Simulation summary

formula, space group, theory, result
rock-salt InAs, Fm-3m, vdW-DF-cx, unit cell volume (Z = 4) 188.3 Å³
rock-salt LuTe, Fm-3m, GGA-PBEsol, unit cell volume 210.5 Å³; number of atoms in the cell 8
GeF2, "Pnma, orthorhombic", r2SCAN+rVV10, unit cell volume 185.2 Å³; number of atoms in the cell 12
Sr2NiTeO6, "I4/m, tetragonal", r2SCAN+U, unit cell volume (Z = 2) 248.2 Å³
CdSnO2, "P4/nmm, tetragonal", rev-vdW-DF2, unit cell volume (Z = 2) 131.6 Å³
MgGa5O8, F-43m, r²SCAN, unit cell volume 595.8 Å³; number of atoms in the cell 56
MnCo5Ga2, "I4/mmm, tetragonal", GGA-PBEsol, unit cell volume 179.6 Å³; number of atoms in the cell 16
Ru3Al2Ge, "P2/m, monoclinic", r²SCAN, unit cell volume (Z = 1) 79.76 Å³